Simulation summary

With r2SCAN+U, we obtain for NaMn2O4 [Cmcm, No. 63] a density of 4.74 g/cm³ and a states at Fermi level of 0.22 per eV per atom.